We ran r2SCAN+U on CaNiTi2O6 (C2/c) and found that its volume is 12 Å³ per atom.

When Cu2AgC3N3S3 (Cm) is calculated with HSE03, the volume is 20 Å³ per atom.

We ran rigid-ion Morse (force field) on titanium orthosilicate (F$\bar{4}$3m) (+1.5% biaxial strain in the (001) plane) and found that its volume is 20 Å³ per atom.

We ran DFT (r2SCAN) on Ru$_2$Ni$_3$PtAl$_6$ (P4/mmm) and found that its volume is 13 Å³ per atom.